{"compound": "Ni₂SiTa₃", "space_group": "Fd3̄m", "method": "r²SCAN", "elastic modulus c11 [GPa]": 296, "elastic modulus c12 [GPa]": 182, "elastic modulus c44 [GPa]": 90.7}
{"compound": "Ho₂O₆S", "space_group": "C2/c", "method": "r²SCAN", "elastic modulus c11 [GPa]": 190, "elastic modulus c12 [GPa]": 117, "elastic modulus c13 [GPa]": 100, "elastic modulus c22 [GPa]": 239, "elastic modulus c23 [GPa]": 88.6, "elastic modulus c33 [GPa]": 220}
{"compound": "Ca₃MgS₈Y₃", "space_group": "R3̄m", "method": "r²SCAN", "elastic modulus c11 [GPa]": 129, "elastic modulus c12 [GPa]": 37.3, "elastic modulus c13 [GPa]": 43.9, "elastic modulus c33 [GPa]": 108, "elastic modulus c44 [GPa]": 52.2, "elastic modulus c14 [GPa]": -14.7}
{"compound": "double perovskite Ba₂O₆SbSc", "method": "r²SCAN", "elastic modulus c11 [GPa]": 280, "elastic modulus c12 [GPa]": 90.5, "elastic modulus c44 [GPa]": 105}
{"compound": "CoNbTi", "space_group": "Cmcm", "method": "r²SCAN", "elastic modulus c44 [GPa]": 94.7, "elastic modulus c55 [GPa]": 86.5, "elastic modulus c66 [GPa]": 94.6}
{"compound": "Al₃N₅Sr₃", "space_group": "P1̄", "method": "r²SCAN", "elastic modulus c45 [GPa]": 2.4, "elastic modulus c46 [GPa]": -19.9, "elastic modulus c56 [GPa]": -11.5}
{"compound": "In₃Pd₂Zr₃", "space_group": "P6̄2m", "method": "r²SCAN", "elastic modulus c11 [GPa]": 181, "elastic modulus c12 [GPa]": 88.5, "elastic modulus c13 [GPa]": 99.1, "elastic modulus c33 [GPa]": 133, "elastic modulus c44 [GPa]": 65.5}
{"compound": "Pd₄PtTa₂", "space_group": "C2/m", "method": "r²SCAN", "elastic modulus c44 [GPa]": 121, "elastic modulus c55 [GPa]": 83.0, "elastic modulus c66 [GPa]": 115, "elastic modulus c15 [GPa]": -17.9, "elastic modulus c25 [GPa]": 3.8, "elastic modulus c35 [GPa]": 2.8}
{"compound": "Ge₄HfY", "space_group": "Amm2", "method": "r²SCAN", "elastic modulus c44 [GPa]": 71.2, "elastic modulus c55 [GPa]": 80.2, "elastic modulus c66 [GPa]": 87.9}
{"compound": "F₈Mg₂SnZn", "space_group": "Cmmm", "method": "r²SCAN", "elastic modulus c11 [GPa]": 184, "elastic modulus c12 [GPa]": 26.1, "elastic modulus c13 [GPa]": 89.9, "elastic modulus c22 [GPa]": 168, "elastic modulus c23 [GPa]": 44.4, "elastic modulus c33 [GPa]": 160}
{"compound": "Hf3Mn2Co", "space_group": "Pmmm", "method": "r²SCAN", "elastic modulus c44 [GPa]": 67.8, "elastic modulus c55 [GPa]": 64.1, "elastic modulus c66 [GPa]": 66.4}
{"compound": "O₇Si₂SnZr", "space_group": "C2", "method": "r²SCAN", "elastic modulus c46 [GPa]": 27.5}
{"compound": "AgC2N2H4S", "space_group": "P-1", "method": "r²SCAN+rVV10", "elastic modulus c11 [GPa]": 50.2, "elastic modulus c12 [GPa]": 16.0, "elastic modulus c13 [GPa]": 29.7, "elastic modulus c22 [GPa]": 28.8, "elastic modulus c23 [GPa]": 14.6, "elastic modulus c33 [GPa]": 37.0}
{"compound": "double perovskite O₆SbSmSr₂", "method": "r²SCAN", "elastic modulus c11 [GPa]": 223, "elastic modulus c12 [GPa]": 117, "elastic modulus c13 [GPa]": 83.3, "elastic modulus c22 [GPa]": 230, "elastic modulus c23 [GPa]": 76.8, "elastic modulus c33 [GPa]": 259}